DFT results

* Ag2ZnSiTe4 (space group I-42m): DFT-HSE06 calculated electronic band gap 0.96 eV
* TlAg2MoCl8 (space group P-1): DFT-HSE06 calculated electronic band gap 1.75 eV
* AgCuAl2O4 (space group P-6m2), +0.5% biaxial strain in the (0001) plane: rMS-RPBEl calculated electronic band gap 1.13 eV
* Be3CdS2Se2 (space group R3m), on the lattice of Be3ZnS2Se2: DD-r2SCANH calculated electronic band gap 2.47 eV
* Ir3Co (space group I4/mmm): DFT-HSE06 calculated electronic band gap 0.00 eV
* V3Ru4Zn (space group R-3m), (11-20) surface, 10.5 Å film: DFT-PBEsol calculated electronic band gap 0.00 eV
* LiLaO2 (space group P21/c): GW (G₀W₀@r2SCAN) calculated electronic band gap 5.72 eV
* RbZn4P3 (space group P4/mmm): DFT-HSE06 calculated electronic band gap 0.98 eV
* KPbF3 (space group Pnma): DFT-HSE06 calculated electronic band gap 4.66 eV
* Al2AsSb (space group P3m1): DFT-HSE06 calculated electronic band gap 0.92 eV
* AgMnTe2 (space group Ibam): DFT-HSE06 calculated electronic band gap 0.00 eV
* Sn5TeS4 (space group Cmc21): HSEsol calculated electronic band gap 0.96 eV